{"compound": "Hf5TaVC3 (hafnium tantalum vanadium carbide)", "space_group": "No. 156", "method": "vdW-DF2", "unit cell volume (10 atoms) [Å³]": 169.1}
{"compound": "CaMgNH", "space_group": "No. 119", "method": "PET-MAD-S 1.6 (machine-learned potential)", "unit cell volume (16 atoms) [Å³]": 211.9, "volume per atom [Å³]": 13.25}
{"compound": "SrMgP2Se6", "space_group": "No. 4", "method": "r2SCAN+rVV10", "unit cell volume [Å³]": 498.4, "number of atoms in the cell": 20}
{"compound": "SiGe", "space_group": "No. 119", "method": "PW91", "unit cell volume (4 atoms) [Å³]": 69.60, "volume per atom [Å³]": 17.40}
{"compound": "intermetallic TaIrNi2", "space_group": "No. 123", "method": "OFR2", "unit cell volume (4 atoms) [Å³]": 51.87, "volume per atom [Å³]": 12.97}
{"compound": "SnWO5 (tin tungsten oxide)", "space_group": "No. 107", "method": "PET-OMAD-S (machine-learned potential)", "unit cell volume (Z = 2) [Å³]": 260.1}
{"compound": "intermetallic Ca2CdCuGa6", "space_group": "No. 21", "method": "HSE06 hybrid DFT", "unit cell volume [Å³]": 398.7, "number of atoms in the cell": 20, "volume per atom [Å³]": 19.94}
{"compound": "NaLiBa2Pd2H6", "space_group": "P-3m1", "method": "PET-OMat-S (machine-learned potential)", "unit cell volume [Å³]": 188.0, "number of formula units Z": 1}
{"compound": "multilayer Ti3C2 MXene", "method": "MACE-MPA-0 (machine-learned potential)", "unit cell volume [Å³]": 126.0, "number of atoms in the cell": 10}
{"compound": "intermetallic YMg6Cu6", "space_group": "No. 71", "method": "r2SCAN meta-GGA", "unit cell volume (26 atoms) [Å³]": 429.3, "volume per atom [Å³]": 16.51}
{"compound": "RbSiB3", "space_group": "No. 166", "method": "r2SCAN meta-GGA", "unit cell volume (hexagonal axes, Z = 6) [Å³]": 414.6}
{"compound": "NiTe (nickel telluride)", "space_group": "No. 216", "method": "r2SCAN+rVV10", "unit cell volume [Å³]": 179.7, "number of atoms in the cell": 8}
{"compound": "VCl3 (vanadium chloride)", "space_group": "No. 148", "method": "r2SCAN+rVV10", "unit cell volume (hexagonal axes, Z = 6) [Å³]": 550.3}
{"compound": "In2AlN3 (indium aluminum nitride)", "space_group": "No. 71", "method": "optB88-vdW", "unit cell volume (Z = 2) [Å³]": 141.2}
{"compound": "intermetallic SrPdSn2", "space_group": "No. 63", "method": "HSEsol", "unit cell volume [Å³]": 404.7, "number of formula units Z": 4}
{"compound": "SrNi2F6 (strontium nickel fluoride)", "space_group": "No. 162", "method": "DFT (PBEsol)", "unit cell volume [Å³]": 122.9, "number of formula units Z": 1, "volume per atom [Å³]": 13.66}
{"compound": "TaTi2Mo3", "space_group": "I4/mmm", "method": "PET-MAD-S 1.6 (machine-learned potential)", "unit cell volume [Å³]": 390.2, "number of atoms in the cell": 24, "volume per atom [Å³]": 16.26}
{"compound": "Ag2SbGaTe4", "space_group": "No. 40", "method": "DFT (PBEsol)", "unit cell volume (32 atoms) [Å³]": 1043}
{"compound": "intermetallic SrAlSn3", "space_group": "No. 12", "method": "r2SCAN meta-GGA", "unit cell volume [Å³]": 563.0, "number of atoms in the cell": 20, "volume per atom [Å³]": 28.15}
{"compound": "Ag2Sn5", "space_group": "C2/m", "method": "PET-OMat-S (machine-learned potential)", "remark": "doubtful", "unit cell volume [Å³]": 349.8, "number of atoms in the cell": 14}
{"compound": "intermetallic Mn2NiRh9", "space_group": "No. 123", "method": "r2SCAN meta-GGA", "unit cell volume [Å³]": 162.2, "number of formula units Z": 1}
{"compound": "Cd3ZnSeSTe2", "space_group": "No. 8", "method": "PET-MAD-S 1.6 (machine-learned potential)", "unit cell volume [Å³]": 468.6, "number of formula units Z": 2}
{"compound": "Ba2V2Te2O11", "space_group": "No. 11", "method": "PBE+D3", "unit cell volume [Å³]": 553.5, "number of atoms in the cell": 34}
{"compound": "Cu2Mg(PO4)2", "space_group": "No. 1", "method": "r2SCAN+U", "unit cell volume [Å³]": 142.0, "number of atoms in the cell": 13}
{"compound": "EuNiIn4", "space_group": "Cmcm", "method": "r2SCAN meta-GGA", "unit cell volume [Å³]": 544.6, "number of atoms in the cell": 24}
{"compound": "TiRuNiAl", "space_group": "F-43m", "method": "r2SCAN meta-GGA", "unit cell volume (Z = 4) [Å³]": 211.9}
{"compound": "MgMnOTe", "space_group": "Pm", "method": "DFT (PBE)", "unit cell volume [Å³]": 137.1, "number of formula units Z": 2}
{"compound": "In5As2Sb3", "space_group": "R3m", "method": "PET-OMat-S (machine-learned potential)", "unit cell volume (hexagonal axes, 30 atoms) [Å³]": 1012, "volume per atom [Å³]": 33.73}
{"compound": "intermetallic Rh2Au2Hg2Cd3", "space_group": "No. 65", "method": "DFT (PBEsol)", "unit cell volume [Å³]": 321.1, "number of atoms in the cell": 18}
{"compound": "SrCaVO4 (strontium calcium vanadium oxide)", "space_group": "No. 107", "method": "DFT (PBEsol)", "unit cell volume (14 atoms) [Å³]": 172.2, "volume per atom [Å³]": 12.30}
{"compound": "AlB2-type ZrB2", "space_group": "No. 191", "method": "AM05", "unit cell volume [Å³]": 30.15, "number of formula units Z": 1}
{"compound": "Mg3AlB8", "space_group": "P6/mmm", "method": "MACE-MPA-0 (machine-learned potential)", "unit cell volume (12 atoms) [Å³]": 109.2, "volume per atom [Å³]": 9.099}